We ran EAM (force field) on CuAl (space group P-6m2, hexagonal) and found that its energy relative to the Cmcm structure is 213.1 meV/atom.